Task: estimate the MACE-MPA-0 (machine-learned potential) result for TiPdAl [P-62m].
Answer: shear modulus (Hill average) 48.28 GPa, Young's modulus (Hill average) 128.8 GPa, elastic constant C11 215.7 GPa, elastic constant C12 113.2 GPa, elastic constant C13 104.9 GPa and elastic constant C33 132.4 GPa

Q: What does r²SCAN on a learned potential's paths give for vacancy-mediated gold self-diffusion in face-centered cubic Au (path: the easiest)?
A: The migration barrier is 0.53 eV.

Q: What does DFT (r2SCAN) give for NbRu<sub>5</sub>Al<sub>4</sub> [P4/mmm] (at 1.5 GPa)?
A: The density of states within about 0.2 eV of the Fermi level is 0.578 states/eV per atom.

Q: What does r²SCAN + spin-orbit coupling give for p-type transport in Ag<sub>2</sub>B<sub>2</sub>Se<sub>3</sub>S [C2]?
A: The Seebeck coefficient at 600 K (doping 1e+18 per cm³) is 742 μV/K, the Seebeck coefficient at 600 K (doping 1e+19 per cm³) is 544 μV/K, the Seebeck coefficient at 600 K (doping 1e+20 per cm³) is 349 μV/K and the Seebeck coefficient at 600 K (doping 1e+21 per cm³) is 170 μV/K.